Calculated properties

| Crystal | Space group | System | Method | Remark | Result |
|---|---|---|---|---|---|
| InGaNAs | Pm | - | PBEsol | - | B_0 85 GPa |
| ordered Mg0.25Zn0.75Te | I-42m | carriers: holes | PBEsol, with HSE06's band energies | - | ρ_acoustic/ρ_total for holes, to the nearest 5% 10 %; density of states effective mass m*_d of holes from HSE06 bands 0.85 m₀ |
| Al2Ti5N3 | R-3m | neutral Al vacancy | r2SCAN | - | change in total cell magnetization due to one vacancy 2.09 Bohr magnetons |
| Sr3InRhO6 | R-3c | interstitial H atom (H_i) | r²SCAN with HSE06 band edges | - | zero-phonon line for hole capture in charge state -1 2.04 eV; d_FC (hole capture, initial charge state -1) 1.03 eV; free-to-bound emission peak (radiative hole capture, initial q = -1) 1.01 eV; photoluminescence linewidth at 300 K for recombination of a valence-band hole with the defect in charge state -1 0.56 eV |
| Y3Pd12In | P4/mmm | - | r2SCAN | - | volume-normalized absorption cross section of a small nanosphere in water (400–700 nm) 11 μm²/μm³; volume-normalized absorption cross section of a small nanosphere in water (700–1350 nm) 6.4 μm²/μm³ |
| HfTi4In3 | P4/mmm | - | r2SCAN | With all its spins parallel, the crystal lies 5.6 meV per spin above this order in r2SCAN, which is far less than in the model. So its spins don't follow the model, and none of these values can be relied on | mean local plus induced spin moment per Ti atom 0.84 Bohr magnetons |
| amorphous InGaZnO4 | - | Sr on Zn's site | HSE06 | this method failed its lab check; a learned potential made the glass; the carrier often lies away from the defect | standard deviation of the (+1/0) trap level above E_V among sites 0.18 eV |
| LaRh2Zn3 | P6/mmm | +2% [1-100] uniaxial strain | PBEsol | - | wavenumber of the lowest-lying optical phonon at the Brillouin zone centre (negative if imaginary) 85.68 cm^-1 |
| CuFe2InSe4 | I-42m | - | r2SCAN | - | maximum sphere-projected spin moment 3.27 Bohr magnetons; mean spin splitting ⟨ΔE_s⟩ of the filled bands (topmost 1 eV) 0.020 eV; average spin splitting within 1 eV above the conduction band minimum 0.013 eV; ΔE (lowest non-altermagnetic order minus lowest altermagnetic order) 5.0 meV per magnetic atom |
| Ca2Pd3 | Immm | - | r2SCAN | - | electronic density of states at the Fermi level N(E_F) 0.31 per eV per atom |
| CuZn2In | P21/m | - | r2SCAN | - | ρλ along the worst axis 12.1 ×10⁻¹⁶ Ω m² |
| Y5Sb3 | P6_3/mcm | (10-11) face, 2 Y termination above Sb and, on the other side, Sb termination above Y | r²SCAN+rVV10 | - | surface energy γ̄ (mean of top and bottom surfaces) 1.20 J/m2; average isotropic surface stress (positive = tensile) 1.1 N/m |
| Ta4Mn | I4/m | - | PBEsol | without LO-TO splitting | maximum zone-center phonon frequency (no LO-TO splitting) 229 cm^-1 |
| OsSb2(110) [Pnnm] covered by AlN(10-10) [P6_3mc], lattice match 3 | - | - | r²SCAN+rVV10 | - | ideal work of separation 1.02 J/m2; shortest film–substrate distance 2.19 Å; interfacial dipole energy -0.0393 eV |
| CoPt5 | Cmmm | - | r2SCAN | - | electronic density of states at the Fermi level N(E_F) 0.97 per eV per atom |
| Ba2Co2ClF7 | P21/m | - | r²SCAN+U | - | B_0 64 GPa |